Calculations on PdFeZr2Sb2 [I-42d] (temperature: 600 K) with r2SCAN yield an upper cut-off frequency enclosing 50% of the integrated spectral thermal conductivity κ(ω) for 100 nm grains of 78 cm-1 and an upper cut-off frequency enclosing 90% of the integrated spectral thermal conductivity κ(ω) for 100 nm grains of 166 cm-1. Calculations on CrInSe3 [Pnma] (temperature: 300 K) with r²SCAN+rVV10 yield an upper cut-off frequency enclosing 50% of the integrated spectral thermal conductivity κ(ω) for 100 nm grains of 51 cm-1 and an upper cut-off frequency enclosing 90% of the integrated spectral thermal conductivity κ(ω) for 100 nm grains of 91 cm-1. Calculations on ZnPdF6 [R-3] (at 600 K) with r2SCAN yield an upper cut-off frequency enclosing 50% of the integrated spectral thermal conductivity κ(ω) for 100 nm grains of 68 cm-1 and an upper cut-off frequency enclosing 90% of the integrated spectral thermal conductivity κ(ω) for 100 nm grains of 148 cm-1. With r²SCAN+rVV10, we obtain for Nb3SBr7 [P3m1] (temperature: 300 K) an upper cut-off frequency enclosing 50% of the integrated spectral thermal conductivity κ(ω) for 100 nm grains of 46 cm-1 and an upper cut-off frequency enclosing 90% of the integrated spectral thermal conductivity κ(ω) for 100 nm grains of 110 cm-1. With r2SCAN, we obtain for NaNd2IrO6 [P21/c] (at 600 K) an upper cut-off frequency enclosing 50% of the integrated spectral thermal conductivity κ(ω) for 100 nm grains of 57 cm-1 and an upper cut-off frequency enclosing 90% of the integrated spectral thermal conductivity κ(ω) for 100 nm grains of 312 cm-1. With r2SCAN, we obtain for MnMgCu2S4 [I-42m] (temperature: 300 K) an upper cut-off frequency enclosing 50% of the integrated spectral thermal conductivity κ(ω) for 100 nm grains of 54 cm-1 and an upper cut-off frequency enclosing 90% of the integrated spectral thermal conductivity κ(ω) for 100 nm grains of 116 cm-1. With r2SCAN, we obtain for Hf2Mg2BaO7 [I4/mmm] (temperature: 300 K) an upper cut-off frequency enclosing 50% of the integrated spectral thermal conductivity κ(ω) for 100 nm grains of 133 cm-1 and an upper cut-off frequency enclosing 90% of the integrated spectral thermal conductivity κ(ω) for 100 nm grains of 382 cm-1. Calculations on ThTe2I2 [C2/m] (at 300 K) with r²SCAN+rVV10 yield an upper cut-off frequency enclosing 50% of the integrated spectral thermal conductivity κ(ω) for 100 nm grains of 24 cm-1 and an upper cut-off frequency enclosing 90% of the integrated spectral thermal conductivity κ(ω) for 100 nm grains of 77 cm-1. With r²SCAN+U, we obtain for ZrMoO4 [C2/m] (at 300 K) an upper cut-off frequency enclosing 50% of the integrated spectral thermal conductivity κ(ω) for 100 nm grains of 126 cm-1 and an upper cut-off frequency enclosing 90% of the integrated spectral thermal conductivity κ(ω) for 100 nm grains of 284 cm-1. Calculations on AlSiTe3 [P-31m] (temperature: 600 K) with r²SCAN+rVV10 yield an upper cut-off frequency enclosing 50% of the integrated spectral thermal conductivity κ(ω) for 100 nm grains of 52 cm-1 and an upper cut-off frequency enclosing 90% of the integrated spectral thermal conductivity κ(ω) for 100 nm grains of 86 cm-1. With r2SCAN, we obtain for RuIrF6 [R-3] (at 300 K) an upper cut-off frequency enclosing 50% of the integrated spectral thermal conductivity κ(ω) for 100 nm grains of 80 cm-1 and an upper cut-off frequency enclosing 90% of the integrated spectral thermal conductivity κ(ω) for 100 nm grains of 182 cm-1. Calculations on CrAlGa2O6 [R3] (temperature: 300 K) with r²SCAN+U yield an upper cut-off frequency enclosing 50% of the integrated spectral thermal conductivity κ(ω) for 100 nm grains of 120 cm-1 and an upper cut-off frequency enclosing 90% of the integrated spectral thermal conductivity κ(ω) for 100 nm grains of 290 cm-1.